Calculated properties

- CuMgI3 (space group C222): r²SCAN+rVV10 unit cell volume (Z = 4) 679.8 Å³
- O (space group P4₂/mnm): rVV10 (remark: doubtful: two programs disagree under rVV10) unit cell volume (4 atoms) 66.87 Å³
- SrFe₂Se₆ (space group P3̄1m): DFT-r2SCAN (remark: doubtful) unit cell volume (9 atoms) 219.9 Å³
- Tl2CuF4 (space group I4/mmm): r²SCAN+rVV10 unit cell volume (14 atoms) 230.0 Å³
- NiZn2Te3 (space group Imm2): MACE-MPA-0 (machine-learned potential) unit cell volume 332.1 Å³, number of formula units Z 2
- Li2ZnSi (space group P63/mmc): DFT-r2SCAN unit cell volume (8 atoms) 124.9 Å³, volume per atom 15.61 Å³
- SrMg₂N₂ (space group P3̄m1): DFT-HSE06 unit cell volume 71.25 Å³, number of formula units Z 1
- Sc₂SbSe (space group P6̄m2): rSCAN unit cell volume (4 atoms) 93.67 Å³
- TaBiO4 (space group Cmcm): DFT-PBEsol unit cell volume 336.6 Å³, number of formula units Z 4
- Ca2NiGe3 (space group Pmm2): DFT-r2SCAN unit cell volume (6 atoms) 127.3 Å³
- PbCdS₂ (space group I4/mcm): DFT-r2SCAN unit cell volume 364.4 Å³, number of atoms in the cell 16
- paraelectric SbSI: PBE0 unit cell volume (12 atoms) 392.8 Å³
- PbFCl-type SrFBr: PET-MAD-S 1.6 (machine-learned potential) unit cell volume 132.4 Å³, number of formula units Z 2
- Pb₅As (space group R32): DFT-PBE unit cell volume (hexagonal axes, Z = 3) 532.6 Å³
- V₈Pd (space group I4/mmm): MS-PBEl unit cell volume (Z = 2) 242.3 Å³
- InGaN₂ (space group P4̄m2): DFT-PBE unit cell volume 55.94 Å³, number of formula units Z 1
- TcTe2O6 (space group P4bm): DFT-r2SCAN unit cell volume (18 atoms) 267.1 Å³
- SrNb₂O₅ (space group P2/m): DFT-r2SCAN unit cell volume 846.1 Å³, number of formula units Z 8, volume per atom 13.22 Å³
- ordered AlAs₀.₂Sb₀.₈ (space group R3m): AM05 unit cell volume (hexagonal axes) 845.0 Å³, number of atoms in the cell 30, volume per atom 28.17 Å³
- Co₄NiSi₁₀ (space group C2/m): GFN1-xTB (tight binding) unit cell volume (Z = 2) 415.4 Å³, volume per atom 13.85 Å³
- Na₄H₈InBO₈Cl₂ (space group P4̄m2): DFT-HSE06 unit cell volume (24 atoms) 285.8 Å³
- Tb₃CuSnSe₇ (space group P6₃): DFT-r2SCAN unit cell volume (Z = 2) 587.5 Å³
- PbCd₂ZnSe₄ (space group Cm): DFT-r2SCAN unit cell volume (16 atoms) 462.5 Å³, volume per atom 28.90 Å³
- Rb₃InS₃ (space group C2/m): DFT-HSE06 unit cell volume (28 atoms) 968.2 Å³, volume per atom 34.58 Å³